Simulation summary

derived from diffusion Monte Carlo on cohesion (with LDA's fixed nodes) and from the RPA on formation and cohesion (on r²SCAN's orbitals) predicts that Na₄B₂O₅ (C2/c) has a RPA underestimate of E_coh of 0.25 eV per atom.
derived from diffusion Monte Carlo on cohesion (with LDA's fixed nodes) and from the RPA on formation and cohesion (on r²SCAN's orbitals) gives P₂O₅ (phosphorus pentoxide) (Fdd2) a RPA underestimate of E_coh of 0.30 eV per atom.
derived from diffusion Monte Carlo on cohesion (with LDA's fixed nodes) and from the RPA on formation and cohesion (on r²SCAN's orbitals) predicts that AlAsO₄ (aluminum arsenate) (I-4) has a RPA underestimate of E_coh of 0.30 eV per atom.